DFT results

CaSrSiO4 (space group Pnma)
functional: PBEsol, at the ground state's structure
estimated EC − E_5d(Ce³⁺): 1.09 eV

GdNaO2 (space group I4_1/amd)
functional: PBEsol, at the ground state's structure
estimated EC − E_5d(Ce³⁺): -0.13 eV